Simulation summary

Ca4SO3 (Pm-3m)
functional: PBE
remark: doubtful: the cell and its end members may not have kept one structure
E_mix (ref. CaS and CaO, both Fm-3m): 236.2 meV per atom

Ca4S3O (Pm-3m)
functional: PBE
remark: doubtful: the cell and its end members may not have kept one structure
E_mix (ref. CaS and CaO, both Fm-3m): 170.2 meV per atom